Computed values

## Au<sub>6</sub>AlSe<sub>2</sub> (P2<sub>1</sub>/m, #11)
DFT (r2SCAN) results
magnetic moment: 0.00 μB per formula unit

## PdNi2CoIn2 (Cmmm)
MS0 results
remark: another spin order may be lower
magnetic moment per formula unit: 2.96 μB

## Ti<sub>4</sub>FeB<sub>7</sub> (Pmm2, #25)
DFT (r2SCAN) results
remark: the magnetic order is undecided
magnetic moment: 0.00 μB/formula unit

## Mn<sub>6</sub>C<sub>3</sub>Sb<sub>2</sub> (P4<sub>2</sub>/m, #84)
DFT (r2SCAN) results
magnetic moment per formula unit: 15.61 μB

## ZnNiFeScO<sub>5</sub> (P3m1, #156)
r2SCAN+U results
total magnetic moment: 0.00 μB/formula unit

## LiSeH (P4<sub>1</sub>, #76)
r2SCAN+rVV10 results
total magnetic moment per formula unit: 0.00 μB

## MnCuPtAu (Pmmm, #47)
DFT (r2SCAN) results
magnetic moment: 0.00 μB/formula unit

## Li2Sc2HfC2O2 (R-3m)
DFT (r2SCAN) results
net magnetic moment: 0.00 μB per formula unit